Calculated properties

Mn4RuTa [F-43m]
functional: r2SCAN+rVV10
unit cell volume (24 atoms): 289.2 Å³
volume per atom: 12.05 Å³

B2 CoAl [Pm-3m]
functional: r²SCAN
unit cell volume: 22.45 Å³
number of formula units Z: 1

MgSc2GeO6 [P-6m2]
functional: rigid-ion Morse (force field)
unit cell volume: 116.4 Å³
number of atoms in the cell: 10
volume per atom: 11.64 Å³

CrFeP2 [Pmc2_1]
functional: r²SCAN
unit cell volume: 96.08 Å³
number of atoms in the cell: 8

cubic BH4Rb [F-43m]
functional: LAK
unit cell volume (24 atoms): 325.4 Å³

VO2F·H2O [P2_1]
functional: r2SCAN+rVV10
unit cell volume (14 atoms): 131.2 Å³

In31WTe16S32 [Cm]
functional: r2SCAN+rVV10
unit cell volume (160 atoms): 4915 Å³
volume per atom: 30.72 Å³

Al2GaIn5N8 [Cm]
functional: PET-OMAD-S (machine-learned potential)
unit cell volume: 434.5 Å³
number of formula units Z: 2